Q: What does DFT (r2SCAN) give for CaNiAs (Pnma)?
A: The cell volume V is 210.7 Å³ and the number of atoms in the cell is 12.

Q: What does hybrid DFT (HSE06) give for monoclinic Lu(SeO₃)F (P2₁/m)?
A: The cell volume V is 193.8 Å³ and the number of formula units Z is 2.

Task: estimate the r2SCAN+rVV10 result for monoclinic KUSe₄ (C2/m).
Answer: cell volume V (24 atoms) 687.6 Å³

Task: estimate the DFT (PBEsol) result for rhombohedral Mg₂NCl (magnesium nitride chloride) (R3̄m).
Answer: cell volume V (hexagonal axes) 166.2 Å³ and number of formula units Z 3

Task: estimate the DFT (r2SCAN) result for Cu2Cr2O7Cl2 (C2).
Answer: cell volume V 428.5 Å³ and number of formula units Z 2

Task: estimate the hybrid DFT (HSE06) result for ZnTiO3 (Cmc21).
Answer: cell volume V 210.7 Å³ and number of atoms in the cell 20

Q: What does PET-MAD-S 1.6 (machine-learned potential) give for zinc-blende ZnSe (F4̄3m)?
A: The cell volume V (8 atoms) is 181.8 Å³.

Q: What does DFT (PBEsol) give for tetragonal ThRh₂P₂ (P4/nmm)?
A: The cell volume V (10 atoms) is 162.9 Å³.

Q: What does DFT (PBE) give for trigonal Cs₂BaVI₆ (P31c)?
A: The cell volume V (Z = 2) is 1031 Å³.

Q: What does SevenNet-0 (machine-learned potential) give for tetragonal Cr₃Mn₃Zn₂C₂ (P4̄m2)?
A: The cell volume V (10 atoms) is 115.4 Å³.

Task: estimate the GFN1-xTB (tight binding) result for orthorhombic TiW₂ReS₈ (Pmm2) (remark: doubtful: it relaxed to a cell whose proportions differ from the given one's by over 8%).
Answer: cell volume V (12 atoms) 201.1 Å³ and volume per atom 16.76 Å³

Q: What does DFT (PBEsol) give for tetragonal ZrNi₅As (P4/mmm)?
A: The cell volume V (7 atoms) is 90.08 Å³ and the volume per atom is 12.87 Å³.

Q: What does r2SCAN+U give for monoclinic La₂CuScO₆ (P2₁/c)?
A: The cell volume V is 250.0 Å³ and the number of formula units Z is 2.

Q: What does PET-OMAD-S (machine-learned potential) give for orthorhombic BaMg₆AgAu₃ (Amm2)?
A: The cell volume V (22 atoms) is 473.0 Å³.

Q: What does DFT (r2SCAN) give for hexagonal vanadium disilicide?
A: The cell volume V (Z = 3) is 112.7 Å³.

Task: estimate the optB88-vdW result for orthorhombic AuCoSn₈ (C222).
Answer: cell volume V 491.6 Å³ and number of formula units Z 2